EAM (force field) predicts that intermetallic FePdNi<sub>2</sub> in P4/mmm has a volume of the unit cell (Z = 1) of 49.02 Å³ and a volume per atom of 12.25 Å³.